{"compound": "manganese titanium oxide (Mn2TiO6)", "space_group": "P-31m, #162", "system": "at 600 K", "method": "r2SCAN+U", "ω at 50% κ_ph accumulation [cm⁻¹]": 121, "ω at 90% κ_ph accumulation [cm⁻¹]": 332}
{"compound": "ZnSnSbAs", "space_group": "R3m, #160", "system": "at 300 K", "method": "r2SCAN+rVV10", "ω at 50% κ_ph accumulation [cm⁻¹]": 38, "ω at 90% κ_ph accumulation [cm⁻¹]": 72}
{"compound": "rubidium lithium vanadium sulfide (Rb2LiVS4)", "space_group": "Fddd, #70", "system": "at 300 K", "method": "r2SCAN+rVV10", "ω at 50% κ_ph accumulation [cm⁻¹]": 48, "ω at 90% κ_ph accumulation [cm⁻¹]": 227}
{"compound": "bismuth nickel oxide (Bi2NiO6)", "space_group": "P42/mnm, #136", "system": "at 600 K", "method": "r2SCAN+U", "ω at 50% κ_ph accumulation [cm⁻¹]": 63, "ω at 90% κ_ph accumulation [cm⁻¹]": 160}
{"compound": "LaCoB3O7", "space_group": "Cmme, #67", "system": "at 300 K", "method": "r2SCAN+U", "ω at 50% κ_ph accumulation [cm⁻¹]": 90, "ω at 90% κ_ph accumulation [cm⁻¹]": 491}
{"compound": "InGeSbO6", "space_group": "P42nm, #102", "system": "at 600 K", "method": "DFT-r2SCAN", "ω at 50% κ_ph accumulation [cm⁻¹]": 87, "ω at 90% κ_ph accumulation [cm⁻¹]": 225}
{"compound": "Ba3Sb2P", "space_group": "P-62m, #189", "system": "at 300 K", "method": "r2SCAN+rVV10", "ω at 50% κ_ph accumulation [cm⁻¹]": 34, "ω at 90% κ_ph accumulation [cm⁻¹]": 85}
{"compound": "Sr7CaPd2O12", "space_group": "R32", "system": "at 300 K", "method": "DFT-r2SCAN", "ω at 50% κ_ph accumulation [cm⁻¹]": 59, "ω at 90% κ_ph accumulation [cm⁻¹]": 148}
{"compound": "calcium palladium niobium oxide (Ca2PdNbO6)", "space_group": "P21/m, #11", "system": "at 600 K", "method": "DFT-r2SCAN", "ω at 50% κ_ph accumulation [cm⁻¹]": 76, "ω at 90% κ_ph accumulation [cm⁻¹]": 291}
{"compound": "Hf3Ni4Sb2As2", "space_group": "I-42m, #121", "system": "at 300 K", "method": "DFT-r2SCAN", "ω at 50% κ_ph accumulation [cm⁻¹]": 50, "ω at 90% κ_ph accumulation [cm⁻¹]": 109}
{"compound": "lautite (CuAsS)", "space_group": "Pnma", "system": "at 300 K", "method": "DFT-r2SCAN", "ω at 50% κ_ph accumulation [cm⁻¹]": 38, "ω at 90% κ_ph accumulation [cm⁻¹]": 86}
{"compound": "L12 FePd3", "system": "at 600 K", "method": "DFT-r2SCAN", "ω at 50% κ_ph accumulation [cm⁻¹]": 72, "ω at 90% κ_ph accumulation [cm⁻¹]": 156}
{"compound": "WMoS4", "space_group": "P-3m1", "system": "at 300 K", "method": "r2SCAN+rVV10", "ω at 50% κ_ph accumulation [cm⁻¹]": 108, "ω at 90% κ_ph accumulation [cm⁻¹]": 151}
{"compound": "Pr3Si2O8Cl", "space_group": "C2/c, #15", "system": "at 600 K", "method": "DFT-r2SCAN", "ω at 50% κ_ph accumulation [cm⁻¹]": 64, "ω at 90% κ_ph accumulation [cm⁻¹]": 536}
{"compound": "Sr2AlSbTe5", "space_group": "Cmc21", "system": "at 300 K", "method": "r2SCAN+rVV10", "ω at 50% κ_ph accumulation [cm⁻¹]": 32, "ω at 90% κ_ph accumulation [cm⁻¹]": 100}
{"compound": "NaCrGe2O6", "space_group": "C2/c, #15", "system": "at 300 K", "method": "r2SCAN+U", "ω at 50% κ_ph accumulation [cm⁻¹]": 69, "ω at 90% κ_ph accumulation [cm⁻¹]": 217}
{"compound": "L12 PtCu3", "system": "at 300 K", "method": "DFT-r2SCAN", "ω at 50% κ_ph accumulation [cm⁻¹]": 74, "ω at 90% κ_ph accumulation [cm⁻¹]": 164}
{"compound": "Na2CaP4O12", "space_group": "P4/nbm, #125", "system": "at 600 K", "method": "DFT-r2SCAN", "ω at 50% κ_ph accumulation [cm⁻¹]": 84, "ω at 90% κ_ph accumulation [cm⁻¹]": 539}
{"compound": "palladium monoselenide", "space_group": "P42/m, #84", "system": "at 600 K", "method": "DFT-r2SCAN", "ω at 50% κ_ph accumulation [cm⁻¹]": 37, "ω at 90% κ_ph accumulation [cm⁻¹]": 99}
{"compound": "Na2MgSn intermetallic", "space_group": "P63/mmc, #194", "system": "at 300 K", "method": "DFT-r2SCAN", "ω at 50% κ_ph accumulation [cm⁻¹]": 50, "ω at 90% κ_ph accumulation [cm⁻¹]": 111}
{"compound": "ordered Mg0.75Zn0.25V2O4", "space_group": "C2, #5", "system": "at 600 K", "method": "r2SCAN+U", "ω at 50% κ_ph accumulation [cm⁻¹]": 75, "ω at 90% κ_ph accumulation [cm⁻¹]": 134}
{"compound": "gadolinium disilicate", "space_group": "C2/m, #12", "system": "at 600 K", "method": "DFT-r2SCAN", "ω at 50% κ_ph accumulation [cm⁻¹]": 63, "ω at 90% κ_ph accumulation [cm⁻¹]": 378}
{"compound": "DyAsO4", "space_group": "I41/amd", "system": "at 300 K", "method": "DFT-r2SCAN", "ω at 50% κ_ph accumulation [cm⁻¹]": 65, "ω at 90% κ_ph accumulation [cm⁻¹]": 160}
{"compound": "silver tantalum vanadium sulfide (Ag6TaVS8)", "space_group": "P-4m2, #115", "system": "at 300 K", "method": "r2SCAN+rVV10", "ω at 50% κ_ph accumulation [cm⁻¹]": 21, "ω at 90% κ_ph accumulation [cm⁻¹]": 43}
{"compound": "scandium germanide (Sc5Ge3)", "space_group": "P63/mcm, #193", "system": "at 300 K", "method": "DFT-r2SCAN", "ω at 50% κ_ph accumulation [cm⁻¹]": 83, "ω at 90% κ_ph accumulation [cm⁻¹]": 185}
{"compound": "Mg2(BO3)F", "space_group": "Pnma, #62", "system": "at 300 K", "method": "DFT-r2SCAN", "ω at 50% κ_ph accumulation [cm⁻¹]": 110, "ω at 90% κ_ph accumulation [cm⁻¹]": 264}
{"compound": "cesium chromium selenide (CsCr5Se8)", "space_group": "C2/m, #12", "system": "at 600 K", "method": "DFT-r2SCAN", "ω at 50% κ_ph accumulation [cm⁻¹]": 56, "ω at 90% κ_ph accumulation [cm⁻¹]": 120}
{"compound": "InP4N7", "space_group": "Pmn21, #31", "system": "at 300 K", "method": "DFT-r2SCAN", "ω at 50% κ_ph accumulation [cm⁻¹]": 235, "ω at 90% κ_ph accumulation [cm⁻¹]": 448}
{"compound": "magnesium manganese molybdenum nitride (MgMnMo2N4)", "space_group": "P2/c, #13", "system": "at 300 K", "method": "DFT-r2SCAN", "ω at 50% κ_ph accumulation [cm⁻¹]": 173, "ω at 90% κ_ph accumulation [cm⁻¹]": 291}
{"compound": "TlErP2Se6", "space_group": "P21, #4", "system": "at 600 K", "method": "r2SCAN+rVV10", "ω at 50% κ_ph accumulation [cm⁻¹]": 19, "ω at 90% κ_ph accumulation [cm⁻¹]": 56}
{"compound": "potassium sodium aluminum arsenide (K2NaAlAs2)", "space_group": "Ibam, #72", "system": "at 300 K", "method": "r2SCAN+rVV10", "ω at 50% κ_ph accumulation [cm⁻¹]": 50, "ω at 90% κ_ph accumulation [cm⁻¹]": 150}
{"compound": "orthorhombic ε-gallium sesquioxide", "system": "at 600 K", "method": "DFT-r2SCAN", "ω at 50% κ_ph accumulation [cm⁻¹]": 59, "ω at 90% κ_ph accumulation [cm⁻¹]": 259}